At the DFT (r2SCAN) level, Ti3Mn3Ge2Si (P-62m) shows a bulk modulus of 120 GPa.

At the DFT (r2SCAN) level, zinc-blende BeSe (temperature: 300) shows a lattice thermal conductivity in its best direction at 300 K by the Boltzmann equation in r2SCAN of 99.98 W/(m K), a mean lattice thermal conductivity with one isotope of each element at 300 K by the Boltzmann equation in r2SCAN of 239.25 W/(m K), a share of the heat-carrying phonons' scattering that is by four-phonon collisions at 300 K by the Boltzmann equation in r2SCAN of 7.8 %, a free path beyond which half of the heat is carried at 300 K by the Boltzmann equation in r2SCAN of 123.8 nm, a lattice thermal conductivity along a at 300 K by the Boltzmann equation in r2SCAN of 99.98 W/(m K) and a lattice thermal conductivity along b at 300 K by the Boltzmann equation in r2SCAN of 99.98 W/(m K).

According to r²SCAN+U+rVV10 shifted to the HSE06 gap, FrTi2Br7 (#11) has a theoretical onset above band gap of 0.03 eV, an onset of direct absorption at 10 per μm of 3.82 eV, a direct absorption at 589 nm of 0.00 per μm and an efficiency of an ideal solar cell 0.5 μm thick by direct absorption of 5.1 %.

According to hybrid DFT (HSE06), C on P's site next to a vacancy of P in zinc-blende InP (F-43m) has a transition level above valence band (+2/0) of 0.51 eV and a transition level below conduction band (+2/0) of 0.85 eV.

At the DFT (r2SCAN) level, CuSc5Se8 (#216) shows a strongest infrared line of 195 cm-1, a strongest infrared line's intensity of 3780 km/mol, a total infrared intensity of 6231 km/mol and a highest polar longitudinal frequency of 308 cm-1.

At the r²SCAN+rVV10 level, Cs3HICl (#11) shows a volume of 40.6 Å³/atom.

At the hybrid DFT (HSE06) level, Tm3CuO6 (#2) (remark: 4f levels left out) shows a theoretical band gap of 2.15 eV.

At the DFT (r2SCAN) level, Na5LaW4O16 (I41/a) shows a mean Bader charge (Na) of 0.90 e, a mean Bader charge (La) of 2.29 e, a mean Bader charge (W) of 2.95 e and a mean Bader charge (O) of -1.16 e.

At the r²SCAN + SOC level, C3H6ClNO (#14) shows a valence spin splitting of 0.00 meV, a valence spin splitting coefficient α of 0.00 eV Å, a conduction spin splitting of 0.00 meV and a conduction spin splitting coefficient α of 0.00 eV Å.

According to hybrid DFT (HSE06), a K4Ti3S14(20-1) slab (#15) (terminated by a half-occupied layer of K2S4, with S, Ti, S, S, S, K, S, Ti, S, K, S, S, S, Ti, S, K2S4 and S beneath, from the bulk band edges) has a surface ionization energy of 5.37 eV.

At the r²SCAN+U level, Na2Ce(CO3)(PO4) (#11) shows an energy above hull of 56 meV/atom and a density of 3.29 g/cm³.

According to DFT (r2SCAN), DyAsTe (#62) (remark: 4f levels left out) has an energy above hull of 0.0 meV/atom, a density of 8.01 g/cm³ and a formation energy with spin-orbit coupling of -1.357 eV/atom.